formula	space group	case	functional	result
MgHgZn2Se4	R3m	on the lattice of MgHgZn2S4	r²SCAN	avg. NN distance rNN 2.391 Å; average distance from the Se site to its 4 nearest neighbors 2.425 Å
Cu2 O5 Sr2	Pbam	[001] axis strained by -3%, remaining dimensions unchanged	r²SCAN	avg. NN distance rNN 2.006 Å; distance from oxygen to the closest atom in its first coordination shell 1.838 Å; largest O–ligand distance in the first coordination shell 2.089 Å
BaHgAsF	P4/nmm	(100) surface, 4.4 Å film	r²SCAN	avg. NN distance rNN 2.592 Å; slab thickness between the outermost nuclei 2.882 Å; shortest interatomic distance 2.546 Å
Co1 Rh4	I4/m	(110) face, thickness t = 12.5 Å	r²SCAN	avg. NN distance rNN 2.583 Å; slab thickness between the outermost nuclei 11.50 Å; shortest interatomic distance 2.522 Å
Cd4Hg2S3TeSe2	Cm	-3.6% biaxial strain in the (001) plane, other dimensions held	r²SCAN	avg. NN distance rNN 2.524 Å; distance from tellurium to the closest atom in its first coordination shell 2.721 Å; largest Te–ligand distance in the first coordination shell 2.758 Å
ordered PbS₀.₂Te₀.₈	R-3m	(11-20) face, thickness t = 6.7 Å	HSE	avg. NN distance rNN 2.965 Å; slab thickness between the outermost nuclei 4.662 Å; shortest interatomic distance 2.653 Å
ordered InAs₀.₆Sb₀.₄	Imm2	-	r²SCAN	avg. NN distance rNN 2.680 Å; lattice constant a 4.450 Å; lattice parameter b 22.27 Å; cell parameter along the c axis 6.268 Å; average distance from the In site to its 4 nearest neighbors 2.725 Å
Co3 Nb1 Si2	P4/mmm	at the lattice parameters of NbCo₃Ge₂	GGA-PBEsol	avg. NN distance rNN 2.442 Å; average distance from the Si site to its 8 nearest neighbors 2.404 Å
Al1 N5 Sc2 Y2	C2/m	(100) face, thickness t = 4.7 Å	r²SCAN	avg. NN distance rNN 2.034 Å; slab thickness between the outermost nuclei 3.354 Å; shortest interatomic distance 1.873 Å
ordered Ga₀.₆Al₀.₄As₀.₈Sb₀.₂	Cm	(010) face, thickness t = 8.2 Å	HSE	avg. NN distance rNN 2.460 Å; slab thickness between the outermost nuclei 7.015 Å; shortest interatomic distance 2.421 Å
Mo1 N6 Ti5	P-62m	at the lattice parameters of W₅MoN₆	r²SCAN	avg. NN distance rNN 2.188 Å; average distance from the Ti site to its 6 nearest neighbors 2.191 Å
B19 TiAu	-	(001) plane strained biaxially by +1.5%, remaining dimensions unchanged	r²SCAN	avg. NN distance rNN 2.867 Å; distance from gold to the closest atom in its first coordination shell 2.867 Å; largest Au–ligand distance in the first coordination shell 3.006 Å
Hf1 Se1 Ti2	-	(110)-oriented film, ~10 Å thick, indexed on the ordered crystal's axes, outermost Ti replaced by Mo	GGA-PBEsol	avg. NN distance rNN 2.540 Å; separation of the outermost nuclei along the surface normal 8.788 Å; distance from a substituent to the closest unsubstituted atom of the slab 2.413 Å
ordered AlP₀.₂₅As₀.₅Sb₀.₂₅	I-42m	[100] axis strained by +3%, remaining dimensions unchanged	r²SCAN	avg. NN distance rNN 2.461 Å; distance from phosphorus to the closest atom in its first coordination shell 2.407 Å; largest P–ligand distance in the first coordination shell 2.407 Å
Br4 Hg1 Tl2	C2/m	(001) face, thickness t = 7.7 Å	HSE	avg. NN distance rNN 2.819 Å; slab thickness between the outermost nuclei 4.649 Å; shortest interatomic distance 2.482 Å
TiAgCu4	F-43m	+4.5% shear strain between [001] and [110]	r²SCAN	avg. NN distance rNN 2.510 Å; distance from titanium to the closest atom in its first coordination shell 2.774 Å; largest Ti–ligand distance in the first coordination shell 3.003 Å
ordered Hg₀.₇₅Cd₀.₂₅S	P-43m	at the lattice parameters of Pb₃CdS₄	r²SCAN	avg. NN distance rNN 2.767 Å; average distance from the Hg site to its 4 nearest neighbors 2.788 Å
Fe1 Hf1 Mg1 Sc1	P4mm	(110) face, thickness t = 6.5 Å	r²SCAN	avg. NN distance rNN 2.687 Å; slab thickness between the outermost nuclei 4.709 Å; shortest interatomic distance 2.486 Å
S2 Se1 Y2	Immm	at the lattice parameters of Sc₂S₂Se	r²SCAN	avg. NN distance rNN 2.594 Å; average distance from the Y site to its 6 nearest neighbors 2.647 Å
Ge1 Li1 Lu1 Ni1	F-43m	at the lattice parameters of LiLuNiSi	r²SCAN	avg. NN distance rNN 2.637 Å; average distance from the Ge site to its 8 nearest neighbors 2.637 Å
In3 Sc1 Ti2	Cmmm	at the lattice parameters of ScZr₂In₃	r²SCAN	avg. NN distance rNN 3.062 Å; average distance from the Ti site to its 12 nearest neighbors 3.132 Å
Ge1 Ni1 Zr1	P6₃mc	(10-10) face, thickness t = 7.1 Å	r²SCAN	avg. NN distance rNN 2.487 Å; slab thickness between the outermost nuclei 5.868 Å; shortest interatomic distance 2.402 Å
O1 Y3	P6₃22	at the lattice parameters of Sc₃O	r²SCAN	avg. NN distance rNN 2.266 Å; average distance from the Y site to its 2 nearest neighbors 2.266 Å
Ni2 Pt1	C2/m	(010) face, thickness t = 7.3 Å	GGA-PBEsol	avg. NN distance rNN 2.495 Å; slab thickness between the outermost nuclei 5.501 Å; shortest interatomic distance 2.485 Å